{"compound": "ordered In0.75Ga0.25Bi", "space_group": "P-43m, no. 215", "method": "PBEsol", "conventional cell volume [Å³]": 290.8, "number of atoms in the cell": 8}
{"compound": "Au1 In1 S2", "space_group": "P63/mmc, no. 194", "method": "r²SCAN", "conventional cell volume [Å³]": 190.7, "number of atoms in the cell": 8}
{"compound": "AlGa3N4", "space_group": "Pm-3m", "method": "PBE", "conventional cell volume (8 atoms) [Å³]": 75.51}
{"compound": "ordered Hf1.5Zr1.5Al2", "space_group": "Cmmm, no. 65", "method": "r²SCAN", "conventional cell volume (40 atoms) [Å³]": 801.6}